Calculated properties

| formula | symmetry | theory | electronic DOS in a window of about ±0.4 eV centered on the Fermi energy [states/eV per atom] |
|---|---|---|---|
| Sr<sub>2</sub>AuGe<sub>3</sub> | Fmmm, No. 69 | r²SCAN | 0.217 |